DFT results

Task: estimate the optPBE-vdW result for monoclinic Fe4Ge3Si5 in C2, no. 5.
Answer: energy of mixing from FeGe2 and FeSi2 in the P42/mnm structure 14.90 meV/atom